At the r2SCAN+rVV10 level, spinel Er2MgSe4 shows a unit cell volume (56 atoms) of 1516 Å³. At the OFR2 level, Pt2CuAl (P4/mmm) shows a unit cell volume of 54.51 Å³, a number of formula units Z of 1 and a volume per atom of 13.63 Å³. According to HSE06, Al4 As1 Bi3 (#25) has a unit cell volume of 235.7 Å³ and a number of formula units Z of 1. At the EAM (force field) level, Fe1 Ni2 Pd6 (#69) shows a unit cell volume (Z = 4) of 494.4 Å³. At the r2SCAN+D4+SOC level, S1 Te3 Zn4 (#121) shows a unit cell volume (16 atoms) of 411.9 Å³. According to PET-MAD-S 1.6+D3(BJ) (machine-learned potential), SrTiO3 (Amm2) has a unit cell volume (10 atoms) of 118.1 Å³ and a volume per atom of 11.81 Å³. According to vdW-DF3-opt2, Cu6 La4 Mn1 S10 (#2) has a unit cell volume of 398.6 Å³ and a number of atoms in the cell of 21. According to r2SCAN+rVV10, Cu1 Fr1 Np1 Te3 (#63) has a unit cell volume (Z = 4) of 849.6 Å³. According to HSE06, Cu3 Nb1 Ru3 Ta1 (#99) has a unit cell volume of 112.5 Å³ and a number of atoms in the cell of 8. According to PBE, Co3 Mn1 O6 (#146) has a unit cell volume (hexagonal axes, Z = 3) of 266.1 Å³. At the mBEEF level, Ir1 Ta7 (#139) shows a unit cell volume (Z = 2) of 266.8 Å³ and a volume per atom of 16.67 Å³. At the r2SCAN level, Ca1 In2 (#227) shows a unit cell volume of 642.0 Å³ and a number of atoms in the cell of 24. According to r2SCAN+rVV10, Cd4Al6O12Te (I-43m) has a unit cell volume (46 atoms) of 717.6 Å³. At the PET-MAD-S 1.6 (machine-learned potential) level, Ir5 Pt1 (#65) shows a unit cell volume (12 atoms) of 172.9 Å³. According to GFN1-xTB (tight binding), Ge1 Si3 (#10) has a unit cell volume of 180.2 Å³ and a number of formula units Z of 2. According to r2SCAN, Al1 Os1 Ta1 (#129) has a unit cell volume (6 atoms) of 91.38 Å³. According to PET-OMat-S (machine-learned potential), GeSi5P2N6 (Pm) has a unit cell volume (14 atoms) of 189.0 Å³ and a volume per atom of 13.50 Å³. According to PBEsol, Au1 O1 Tl1 (#67) has a unit cell volume of 266.5 Å³ and a number of atoms in the cell of 12. According to HISS, CaZnO2 (P3121) has a unit cell volume (Z = 3) of 164.1 Å³. According to r2SCAN, Al2 Ba1 O6 Si1 (#155) has a unit cell volume (hexagonal axes, Z = 6) of 910.2 Å³. At the LDA level, MoPt2-type WPt2 shows a unit cell volume of 87.86 Å³ and a number of atoms in the cell of 6. At the HSEsol level, L12 TiPt3 shows a unit cell volume (Z = 1) of 58.45 Å³ and a volume per atom of 14.61 Å³. According to PBEsol, Ga4 P1 Sb3 (#25) has a unit cell volume of 209.6 Å³, a number of formula units Z of 1 and a volume per atom of 26.20 Å³. According to PBEsol, Au1 F6 Ga1 K2 (#12) has a unit cell volume of 371.3 Å³ and a number of formula units Z of 2.